According to r²SCAN, BaPdSn₃ [I4mm, No. 107] has an electrical resistivity along the a axis at 300 K of 17 μΩ·cm and a c-axis resistivity at 300 K of 28 μΩ·cm. According to r²SCAN, As₂BeGaK [C2/m, No. 12] has a formation energy of -0.46 eV atom⁻¹. At the r2SCAN+U level, Na₃NpO₄ [Fmmm, No. 69] shows an average partial charge on sodium by Bader partitioning of 0.87 e, an average partial charge on neptunium by Bader partitioning of 2.59 e and an average partial charge on oxygen by Bader partitioning of -1.30 e. At the r²SCAN level, Pb2CuNpO6 [C2/m] shows a density-of-states mass of conduction electrons of 6.0 m₀, an effective density of states in the conduction band at 300 K of 3.7e+20 cm^-3, an energy difference from the first conduction band to the next with the same spin of 0.58 eV, a hole effective mass of 3.1 m₀, a hole density-of-states effective mass of 2.8 m₀ and a N_V (300 K) of 1.2e+20 cm^-3.